With r²SCAN, we obtain for BaGeSi3O9 (space group P-6c2) a vibrational Helmholtz free energy at 50 K of 91 meV/atom, a vibrational Helmholtz free energy at 100 K of 90 meV/atom, a vibrational Helmholtz free energy at 200 K of 83 meV/atom, a vibrational Helmholtz free energy at 298 K of 69 meV/atom, a vibrational Helmholtz free energy at 600 K of -3 meV/atom and a vibrational Helmholtz free energy at 1000 K of -149 meV/atom.
Calculations on MoNi (space group P2₁/m, monoclinic) with r²SCAN yield a first-neighbor distance r(Ni–Ni) of 2.51 angstrom and a minimum molybdenum–nickel bond distance d_min of 2.57 angstrom.
With r²SCAN, we obtain for Cu₁₂AuGa₃ (space group P4/mmm, tetragonal) a density of electronic states at εF of 0.27 per eV per atom.
Calculations on a dilute Si solute in Zr3Ti2Ga3 (space group P63/mcm) with r²SCAN (remark: it replaces Ga; with a chemical potential of -1.44 eV for the replaced atom) yield an enthalpy of solution from the pure element of -2.31 eV.